First-principles data

CsCaP3O9 (No. 62) by r2SCAN -> bulk modulus 36 GPa
TlGe2PTe4 (No. 160) by r2SCAN -> bulk modulus 30 GPa
K2PbSeSO8 (No. 160) by MACE-MPA-0 (machine-learned potential) -> bulk modulus 30 GPa
Ti2FeIr2AuAl2 (P-4m2) by r2SCAN -> bulk modulus 195 GPa
LaY5Al3 (No. 189) by r2SCAN -> bulk modulus 53 GPa
BaZn2O3 (No. 71) by rigid-ion Morse (force field) (remark: doubtful: it relaxed to a cell whose proportions differ from the given one's by over 8%) -> bulk modulus 122 GPa
MgNbIrZn (No. 216) by r2SCAN -> bulk modulus 168 GPa
ScPtCuAl (F-43m) by r2SCAN -> bulk modulus 145 GPa
CsZnScS3 (No. 63) by r2SCAN+rVV10 -> bulk modulus 38 GPa
NiWO(PO4)2 (No. 62) by r2SCAN+U -> bulk modulus 41 GPa
SrAg2S2 (No. 164) by PBEsol -> bulk modulus 66 GPa
RbKLi2Se2 (No. 99) by LDA -> bulk modulus 29 GPa